First-principles data

crystal & functional & result \\
\hline
orthorhombic BiInO₃(100)/cubic ZnSe(110) interface & r²SCAN+rVV10 with HSE06 band edges & valence offset (film less substrate) -1.66 eV \\
rhombohedral Ga₂O₃(011̄2)/orthorhombic LaGaO₃(110) interface & r²SCAN+rVV10 with HSE06 band edges & valence offset (film less substrate) -0.210 eV; conduction offset (film less substrate) -1.08 eV \\
tetragonal CuAlS₂(101)/monoclinic HgCdO₂(100) interface & r²SCAN+rVV10 with HSE06 band edges & valence offset (film less substrate) 1.00 eV; conduction offset (film less substrate) 2.29 eV \\
cubic GaP(110)/orthorhombic perovskite BaTiO₃(010) interface & r²SCAN+rVV10 with HSE06 band edges & valence offset (film less substrate) 3.26 eV; conduction offset (film less substrate) 1.96 eV \\